Computed values

PBEsol gives CaSnAs (space group P4/nmm) a unit cell volume (Z = 2) of 157.9 Å³.

PET-MAD-S 1.6 (machine-learned potential) predicts that Sc5AgSe8 (space group F-43m) has a unit cell volume (56 atoms) of 1422 Å³.

r2SCAN gives gallium monophosphide a unit cell volume of 162.1 Å³ and a number of atoms in the cell of 8.

SevenNet-0 (machine-learned potential) gives TiVGe (space group P4/nmm) a unit cell volume of 91.13 Å³, a number of atoms in the cell of 6 and a volume per atom of 15.19 Å³.

r2SCAN predicts that TiSi3O8 (space group Cmmm) has a unit cell volume of 202.3 Å³ and a number of atoms in the cell of 24.

r2SCAN predicts that HfZrSbAs (space group P-3m1) has a unit cell volume of 352.5 Å³ and a number of formula units Z of 4.

PET-OMAD-S (machine-learned potential) gives molybdenum hemicarbide (space group I4/mcm) a unit cell volume of 137.7 Å³ and a number of atoms in the cell of 12.

r2SCAN gives Au3Cu3Sn2 (space group Amm2) a unit cell volume (Z = 2) of 272.6 Å³.

MACE-MPA-0+D3(BJ) (machine-learned potential) predicts that Hf3ZrS3Se5 (space group Cm) has a unit cell volume (24 atoms) of 556.2 Å³.

r2SCAN predicts that Co4ZnGa3 (space group P4/mmm) has a unit cell volume of 91.70 Å³ and a number of atoms in the cell of 8.

r2SCAN predicts that Ba2Mn3FeSb4 (space group Cmme) has a unit cell volume (Z = 4) of 1105 Å³.

GFN1-xTB (tight binding) gives ordered Ga0.5In0.5P (space group P3m1) a unit cell volume of 193.2 Å³ and a number of atoms in the cell of 8.

r2SCAN+rVV10 gives WSeS (space group P-3m1) a unit cell volume (Z = 2) of 116.2 Å³.

r2SCAN+rVV10 predicts that SrIn2Ta2O7 (space group C2/m) has a unit cell volume (24 atoms) of 343.9 Å³.

PBE0 gives dipotassium cyanamide (space group C2/m) a unit cell volume (10 atoms) of 182.2 Å³.

r2SCAN+rVV10 gives La5Zn3P3O5Br2 (space group R-3m) a unit cell volume (hexagonal axes) of 2185 Å³ and a number of formula units Z of 6.

r2SCAN predicts that CsNa2YCl6 (space group R3) has a unit cell volume (hexagonal axes) of 888.5 Å³ and a number of atoms in the cell of 30.

r2SCAN gives PtNiGeSi (space group Pmn2_1) a unit cell volume of 114.4 Å³ and a number of atoms in the cell of 8.

optB88-vdW predicts that cadmium gallium sulfide (space group Fd-3m) has a unit cell volume of 1175 Å³ and a number of atoms in the cell of 56.

LDA gives TaW4 (space group R-3m) a unit cell volume (hexagonal axes, Z = 3) of 235.6 Å³.

r2SCAN+U gives CrReF7 (space group I4mm) a unit cell volume of 233.3 Å³ and a number of atoms in the cell of 18.

LAK predicts that ordered Ga0.5Al0.5N (space group R-3m) has a unit cell volume (hexagonal axes) of 107.0 Å³ and a number of atoms in the cell of 12.

r2SCAN gives B4Al3Sb4As3 (space group R3m) a unit cell volume (hexagonal axes, Z = 3) of 855.3 Å³ and a volume per atom of 20.36 Å³.

r2SCAN+U predicts that uranous silicate (space group I4_1/amd) has a unit cell volume of 307.0 Å³ and a number of atoms in the cell of 24.